First-principles data

* ordered Ta0.5Nb0.5N (#187): a learned potential, Reuss's bound at 300 K, on a structure that the potential relaxed and DFT didn't Reuss bulk modulus at 300 K from a machine-learning interatomic potential 342.4 GPa